crystal  space group  theory  result
K3As7  P-3  r2SCAN+rVV10  unit cell volume 672.4 Å³; number of formula units Z 2
ordered Sn0.25Ge0.25Si0.5O2  C2  revPBE  unit cell volume (24 atoms) 408.4 Å³
LiYRhSb  F-43m  LDA  unit cell volume (16 atoms) 275.6 Å³
MgGa6Al5Nb3O24  Cm  r2SCANh  unit cell volume (Z = 2) 849.4 Å³; volume per atom 10.89 Å³
GaAl5P3As3  P3m1  r2SCAN+SOC  unit cell volume (Z = 1) 259.9 Å³; volume per atom 21.66 Å³
LiCu2Sn  P63/mmc  r2SCAN  volume of the unit cell (Z = 2) 120.2 Å³
WNi  Cmcm  LDA  cell volume V 101.4 Å³; number of formula units Z 4
CrTiN2  R-3m  r2SCAN  volume of the unit cell (hexagonal axes, Z = 3) 110.0 Å³; volume per atom 9.170 Å³